DFT results

Ti3SiC (Pnma, orthorhombic) / r2SCAN / mean Bader charge on titanium atoms 1.32 e / mean Bader charge on silicon atoms -1.89 e / mean Bader charge on carbon atoms -2.07 e
C16H11N4O3Re (P-1, triclinic) / r2SCAN+rVV10 / mean Bader charge on rhenium atoms 1.60 e / mean Bader charge on carbon atoms 0.39 e / mean Bader charge on oxygen atoms -1.22 e / mean Bader charge on nitrogen atoms -1.32 e / mean Bader charge on hydrogen atoms 0.10 e
Cu2Au7Al2 (C2/m, monoclinic) / r2SCAN / mean Bader charge on copper atoms 0.19 e / mean Bader charge on gold atoms -0.61 e / mean Bader charge on aluminum atoms 1.95 e
Ca4P2Se (Fd-3m, cubic) / r2SCAN+rVV10 / mean Bader charge on calcium atoms 1.45 e / mean Bader charge on phosphorus atoms -2.11 e / mean Bader charge on selenium atoms -1.57 e
YCoAl (Pnma) / r2SCAN / mean Bader charge on yttrium atoms 1.51 e / mean Bader charge on cobalt atoms -2.14 e / mean Bader charge on aluminum atoms 0.64 e
Bi5Ti2O12 (C2/m, monoclinic) / r2SCAN / mean Bader charge on bismuth atoms 2.04 e / mean Bader charge on titanium atoms 2.31 e / mean Bader charge on oxygen atoms -1.23 e
Ti6NiRh5 (Immm) / r2SCAN / mean Bader charge on titanium atoms 1.40 e / mean Bader charge on nickel atoms -0.96 e / mean Bader charge on rhodium atoms -1.49 e
Sr4Ag5Zn2 (P2/m) / r2SCAN / mean Bader charge on strontium atoms 1.34 e / mean Bader charge on silver atoms -0.86 e / mean Bader charge on zinc atoms -0.53 e
KPbBrF2 (Cmcm, orthorhombic) / r2SCAN / mean Bader charge on potassium atoms 0.87 e / mean Bader charge on lead atoms 1.49 e / mean Bader charge on bromine atoms -0.77 e / mean Bader charge on fluorine atoms -0.79 e
Sn2SeS3 (R-3m, rhombohedral) / r2SCAN+rVV10 / mean Bader charge on tin atoms 1.61 e / mean Bader charge on selenium atoms -0.67 e / mean Bader charge on sulfur atoms -0.85 e
HgGaSCl (P3m1, trigonal) / r2SCAN+rVV10 / mean Bader charge on mercury atoms 0.03 e / mean Bader charge on gallium atoms 1.39 e / mean Bader charge on sulfur atoms -0.87 e / mean Bader charge on chlorine atoms -0.55 e
LaAu2GaAl (I-4m2, tetragonal) / r2SCAN / mean Bader charge on lanthanum atoms 1.67 e / mean Bader charge on gold atoms -1.81 e / mean Bader charge on gallium atoms 0.33 e / mean Bader charge on aluminum atoms 1.62 e